Compound & Symmetry & Method & Remark & Result \\
\hline
SnHfS$_2$Se$_2$ & P2/m, #10 & PBE+D3(BJ) & - & volume of the conventional unit cell (6 atoms) 141.8 Å³ \\
Sr$_2$PN & Cm, #8 & SOGGA & - & volume of the conventional unit cell 405.9 Å³; number of formula units Z 4; volume per atom 25.37 Å³ \\
HfZrN2 & P63/mmc & r2SCAN & - & volume of the conventional unit cell 95.04 Å³; number of formula units Z 2 \\
Ge$_2$SiH$_2$SeCl$_2$ & P2$_1$/c, #14 & r2SCAN+rVV10 & - & volume of the conventional unit cell 739.5 Å³; number of atoms in the cell 32 \\
VIr$_2$Zn & P4/mmm, #123 & SCAN+rVV10 & - & volume of the conventional unit cell (4 atoms) 53.01 Å³ \\
Na$_2$V$_3$S$_6$Te & P$\bar{6}$2m, #189 & r2SCAN & - & volume of the conventional unit cell 226.2 Å³; number of atoms in the cell 12; volume per atom 18.85 Å³ \\
VRuNiPt & Pmmm, #47 & MACE-MPA-0 (machine-learned potential) & - & volume of the conventional unit cell (Z = 1) 53.28 Å³; volume per atom 13.32 Å³ \\
Cs$_2$CuNbSe$_4$ & Fddd, #70 & optB86b-vdW & - & volume of the conventional unit cell (64 atoms) 2099 Å³ \\
PtAg$_2$Cu$_3$ & R3m, #160 & r2SCAN & - & volume of the conventional unit cell (hexagonal axes) 255.6 Å³; number of formula units Z 3 \\
ordered Al$_{0.75}$In$_{0.25}$P & P$\bar{4}$3m, #215 & PET-OMAD-S (machine-learned potential) & - & volume of the conventional unit cell 172.6 Å³; number of atoms in the cell 8; volume per atom 21.57 Å³ \\
Pb4CI4 & I4/mmm & r2SCAN & - & volume of the conventional unit cell 576.4 Å³; number of formula units Z 2 \\
Sn$_2$PoSe$_6$ & C2/m, #12 & r2SCAN+rVV10 & - & volume of the conventional unit cell 497.2 Å³; number of formula units Z 2 \\
tetragonal potassium dioxide & I4/mmm, #139 & revPBE+D3 & - & volume of the conventional unit cell (Z = 2) 106.6 Å³; volume per atom 17.77 Å³ \\
CaRuCoSi$_2$ & I$\bar{4}$m2, #119 & PBEsol & - & volume of the conventional unit cell (Z = 2) 156.3 Å³ \\
TiPtS$_4$ & P$\bar{3}$m1, #164 & rev-vdW-DF2 & - & volume of the conventional unit cell 113.5 Å³; number of atoms in the cell 6 \\
PbSnSeTe & P4/mmm, #123 & LDA & - & volume of the conventional unit cell 116.2 Å³; number of atoms in the cell 4 \\
ZnGe & C2/m, #12 & PBEsol & - & volume of the conventional unit cell (Z = 4) 152.4 Å³ \\
Hf$_3$MnPd$_2$ & P4mm, #99 & SevenNet-0 (machine-learned potential) & - & volume of the conventional unit cell 109.5 Å³; number of atoms in the cell 6 \\
PbZrO$_3$ (PZO) & P4mm, #99 & PBE & - & volume of the conventional unit cell 74.37 Å³; number of formula units Z 1; volume per atom 14.87 Å³ \\
Pb$_3$HgSnS$_5$ & R3m, #160 & HSE06 & - & volume of the conventional unit cell (hexagonal axes) 745.9 Å³; number of formula units Z 3; volume per atom 24.86 Å³ \\
PbGeO$_2$ & P4/nmm, #129 & rVV10 & - & volume of the conventional unit cell (8 atoms) 144.8 Å³ \\
SrCa2(O2)3 & C2/c & r2SCAN & - & volume of the conventional unit cell (36 atoms) 483.8 Å³; volume per atom 13.44 Å³ \\
ZrTaAlC & Cm, #8 & r2SCAN+SOC & - & volume of the conventional unit cell (Z = 6) 375.5 Å³; volume per atom 15.65 Å³ \\
BSiAsN4 & R3 & HSE06 & - & volume of the conventional unit cell (hexagonal axes, 21 atoms) 269.2 Å³; volume per atom 12.82 Å³ \\
ordered Ta$_{0.75}$Nb$_{0.25}$W$_2$ & Cm, #8 & PET-OMAD-S (machine-learned potential) & - & volume of the conventional unit cell 390.6 Å³; number of atoms in the cell 24 \\
SrPbZr3O8 & Cm & PBEsol & - & volume of the conventional unit cell 398.9 Å³; number of atoms in the cell 26 \\
RbHS (rubidium hydrogen sulfide) & P2$_1$/m, #11 & r2SCAN & - & volume of the conventional unit cell 159.5 Å³; number of formula units Z 2; volume per atom 26.58 Å³ \\
In$_3$GaSe$_3$S & P3m1, #156 & PET-OMat-S+D3(BJ) (machine-learned potential) & - & volume of the conventional unit cell 217.9 Å³; number of atoms in the cell 8; volume per atom 27.24 Å³ \\
Cs2CaClI3 & Immm & BEEF-vdW & - & volume of the conventional unit cell (Z = 2) 689.4 Å³ \\
LaPbAlNbO$_6$ & P4/nmm, #129 & r2SCAN & - & volume of the conventional unit cell (Z = 2) 244.4 Å³; volume per atom 12.22 Å³ \\
HfRh$_5$P & P4/mmm, #123 & r2SCAN & - & volume of the conventional unit cell 102.2 Å³; number of formula units Z 1 \\
NiTi & P21/m & MEAM (force field) & doubtful: it relaxed to a cell whose proportions differ from the given one's by over 8% & volume of the conventional unit cell (Z = 2) 56.00 Å³ \\